{"formula": "TaMnNi5Rh", "sg": "Pmmm", "case": "-0.8% uniaxial strain along [010]", "xc": "PBEsol+DMFT", "largest paramagnetic-state d-shell local moment at long times [μB]": 3.651, "maximum instantaneous local moment of a d shell [μB]": 3.793}
{"formula": "EuZn2Ge2", "sg": "P4/nmm", "xc": "DFT (r2SCAN)", "modulus of rigidity [GPa]": 34.1, "Young's modulus [GPa]": 88.1, "lateral contraction ratio ν": 0.29, "theoretical density [g/cm3]": 7.29, "bulk modulus (K) [GPa]": 70.0, "universal elastic anisotropy index": 0.25}
{"formula": "amorphous ZrO2", "case": "Ga on Zr's site, mean over sites", "xc": "hybrid DFT (HSE06)", "remark": "this method failed its lab check; a learned potential made the glass", "(-/0) thermodynamic transition level above the valence band edge [eV]": 0.99, "(-/0) thermodynamic transition level below the conduction band edge [eV]": 4.22, "(2-/-) thermodynamic transition level above the valence band edge [eV]": 4.88, "(2-/-) thermodynamic transition level below the conduction band edge [eV]": 0.32, "(3-/2-) thermodynamic transition level above the valence band edge [eV]": 4.26, "(3-/2-) thermodynamic transition level below the conduction band edge [eV]": 0.95}
{"formula": "Sr2Au3ZnIn4", "sg": "P-4m2", "xc": "DFT (r2SCAN)", "mean Bader atomic volume of strontium [Å^3]": 20.5, "mean Bader atomic volume of gold [Å^3]": 30.2, "mean Bader atomic volume of zinc [Å^3]": 20.4, "mean Bader atomic volume of indium [Å^3]": 23.7}
{"formula": "Y2MgCrO6", "sg": "P-1", "xc": "r2SCAN+U", "electron band mass [m₀]": 3.80}
{"formula": "BaCa2CoF8", "sg": "P2/m", "xc": "r2SCAN+U", "mean atoms-in-molecules (AIM) charge on Ba [e]": 1.69, "mean atoms-in-molecules (AIM) charge on Ca [e]": 1.70, "mean atoms-in-molecules (AIM) charge on Co [e]": 1.57, "mean atoms-in-molecules (AIM) charge on F [e]": -0.83}
{"formula": "Sr4Ca3Au2", "sg": "C2/m", "xc": "DFT (r2SCAN)", "remark": "metallic, and in good metals electrons carry most of the heat", "bulk/shear modulus ratio": 2.27, "P-wave velocity V_P [km/s]": 2.84, "shear wave velocity [km/s]": 1.50, "mean sound velocity v_m [km/s]": 1.67, "Θ_D [K]": 146, "amorphous limit of the lattice thermal conductivity [W/m·K]": 0.28}
{"formula": "Eu2ZnO2BrCl", "sg": "I4mm", "xc": "DFT (r2SCAN)", "electron density-of-states effective mass [m₀]": 0.27, "effective conduction band density of states (300 K) [cm^-3]": 3.6e+18, "energy offset of the next same-spin conduction band [eV]": 0.43, "energy separation to the opposite-spin conduction band minimum [eV]": 0.14, "hole effective mass [m₀]": 35, "density of states effective mass of holes [m₀]": 13}
{"formula": "Y2GaP", "sg": "Cmcm", "xc": "DFT (r2SCAN)", "bulk resistivity at room temperature [micro-ohm cm]": 39.0}
{"formula": "TaRhSi", "sg": "Pnma", "case": "holes", "xc": "r2SCAN with spin–orbit coupling", "remark": "The undoped crystal's own electrons and holes change the coefficient by 10 μV/K or more up to 10²¹ per cm³ at 300 K, up to 10²¹ at 600 K and up to 10²¹ at 900 K, and the second set's often at heavier doping and lower temperature too. Those values hang on the overlap, and on giving electrons and holes the same relaxation time. HSE06 gives these bands no gap", "maximum power factor per unit relaxation time (PF/τ) at 300 K [×10¹⁰ W/(m K² s)]": 1.0, "maximum power factor per unit relaxation time (PF/τ) at 600 K [×10¹⁰ W/(m K² s)]": 1.1, "maximum power factor per unit relaxation time (PF/τ) at 900 K [×10¹⁰ W/(m K² s)]": 0.84}
{"formula": "K3Np2HfS6", "sg": "C2/m", "xc": "r2SCAN+rVV10", "ΔE_f [eV/atom]": -1.84}
{"formula": "Ti3SiC2", "sg": "P63/mmc", "xc": "optB86b-vdW", "net magnetization [Bohr magnetons per atom]": 0.00}
{"formula": "CaCo2SiP", "sg": "I4mm", "xc": "DFT (r2SCAN)", "plasma frequency [eV]": 3.45, "Fermi velocity v_F (rms) [×10⁵ m/s]": 3.72, "product of resistivity and mean free path [×10⁻¹⁶ Ω m²]": 16.1, "plasma frequency along the direction where it is lowest [eV]": 3.31, "max. plasma freq. [eV]": 3.73, "resistivity–mean free path product along the best axis [×10⁻¹⁶ Ω m²]": 15.1}
{"formula": "BiCu2O2(AsO4)", "sg": "Pnma", "xc": "DFT (r2SCAN)", "√⟨u²⟩ per Cartesian component for Bi at 298 K [Å]": 0.084, "√⟨u²⟩ per Cartesian component for Cu at 298 K [Å]": 0.085, "√⟨u²⟩ per Cartesian component for As at 298 K [Å]": 0.074, "√⟨u²⟩ per Cartesian component for O at 298 K [Å]": 0.098}
{"formula": "2H delafossite copper(I) aluminate", "case": "+4.5% shear strain between [1-100] and [0001]", "xc": "TASK", "calculated band gap [eV]": 2.65}
{"formula": "BaAgSF", "sg": "P4/nmm", "case": "sulfur-on-fluorine antisite defect, in the growth that favours it most", "xc": "r2SCAN with HSE06 band edges", "remark": "further charges may be stable", "formation energy E_f of the defect with charge -1 for a Fermi level at the top of the valence band [eV]": 3.33}
{"formula": "SrAl3Si", "sg": "I4mm", "xc": "DFT (r2SCAN)", "ΔE_f [eV/atom]": -0.26}
{"formula": "HfTiF6", "sg": "R-3m", "xc": "r2SCAN+U", "remark": "without LO-TO splitting", "highest phonon wavenumber at q = 0 (without LO–TO splitting) [1/cm]": 638}
{"formula": "La3Au2Ga4", "sg": "C2/m", "xc": "DFT (r2SCAN)", "plasma frequency [eV]": 2.41, "Fermi velocity v_F (rms) [×10⁵ m/s]": 3.22, "product of resistivity and mean free path [×10⁻¹⁶ Ω m²]": 29.7, "plasma frequency along the direction where it is lowest [eV]": 2.08, "max. plasma freq. [eV]": 2.92, "resistivity–mean free path product along the best axis [×10⁻¹⁶ Ω m²]": 19.8}
{"formula": "Be2Sn2As3P", "sg": "C2", "case": "at 300 K", "xc": "DFT (r2SCAN)", "median mean free path of heat-carrying phonons [nm]": 360, "v_median of heat-carrying phonons [km/s]": 2.6, "median relaxation time of heat-carrying phonons [ps]": 130}
{"formula": "Rb2BaCr2O8", "sg": "R-3m", "case": "O vacancy, site 6c at 0 0 0.33", "xc": "r2SCAN with HSE06 band edges", "remark": "further charges may be stable", "zero-phonon energy for hole capture at a centre of charge +1 [eV]": 2.79, "E_rel (h⁺ capture at q = +1) [eV]": 0.75, "average vibrational quantum for hole capture by a center of charge +1 [meV]": 82, "classical barrier height E_b for nonradiative h⁺ capture at q = +1 [eV]": 1.38, "photoluminescence peak energy for radiative recombination of a valence-band hole with the defect in charge state +1 [eV]": 2.04, "emission bandwidth at 300 K for hole capture by a center of charge +1 [eV]": 0.61}
{"formula": "Cu2SiS2Se", "sg": "Imm2", "xc": "hybrid DFT (HSE06)", "remark": "doubtful: it includes the strain energy of another functional's geometry", "ΔE_f [eV/atom]": -0.52}
{"formula": "BaSr3Ca2", "sg": "Cmcm", "xc": "DFT (r2SCAN)", "net magnetization [Bohr magnetons per atom]": 0.22}
{"formula": "C21H17N", "sg": "P-1", "xc": "r2SCAN+rVV10", "electric field gradient V_zz at N [×10²¹ V/m²]": -8.31, "(V_xx − V_yy)/V_zz at the N site": 0.17, "absolute value of the nuclear quadrupole coupling constant of nitrogen [MHz]": 4.11, "position of the highest-frequency peak in the nitrogen NQR spectrum [MHz]": 3.26}
{"formula": "KPd2F5", "sg": "Pnma", "xc": "DFT (r2SCAN)", "cohesive energy per atom [eV/atom]": 3.53, "theoretical density [g/cm3]": 4.74}
{"formula": "rhombohedral antimony tritelluride(01-111) surface", "case": "Te (out of SbTe) termination above Sb (out of SbTe) and Te, from the bulk band edges", "xc": "hybrid DFT (HSE06)", "E_vac − E_CBM [eV]": 4.20}
{"formula": "Be2AsN3", "sg": "Cmc21", "xc": "DFT (LDA)", "calculated direct gap E_g,dir [eV]": 3.900}
{"formula": "V3AuC2", "sg": "P-3m1", "case": "no spin", "xc": "DFT (r2SCAN)", "ΔE_f [eV/atom]": -0.51}
{"formula": "V6AuAl", "sg": "Pm-3", "xc": "DFT (r2SCAN)", "electric field gradient V_zz at V [×10²¹ V/m²]": -0.96, "(V_xx − V_yy)/V_zz at the V site": 0.79, "absolute value of the nuclear quadrupole coupling constant of vanadium [MHz]": 1.21, "position of the highest-frequency peak in the vanadium NQR spectrum [MHz]": 0.241, "electric field gradient V_zz at Al [×10²¹ V/m²]": 0.34, "(V_xx − V_yy)/V_zz at the Al site": 0.00}
{"formula": "ZrIrIn5", "sg": "P4/mmm", "xc": "PET-MAD-S 1.6 (machine-learned potential)", "lowest zone-centre optic mode frequency (negative when imaginary) [1/cm]": 76.40}
{"formula": "Zr2Co2Ir", "sg": "Immm", "xc": "DFT (r2SCAN)", "mean atoms-in-molecules (AIM) charge on Zr [e]": 1.57, "mean atoms-in-molecules (AIM) charge on Co [e]": -0.74, "mean atoms-in-molecules (AIM) charge on Ir [e]": -1.67}
{"formula": "garnet-type Ca3Zn3Te2O12", "case": "lithium substituting for zinc", "xc": "r2SCAN with HSE06 band edges", "remark": "further charges may be stable", "300 K emission peak width (FWHM) for capture of a CBM electron by the 0 charge state [eV]": 0.68}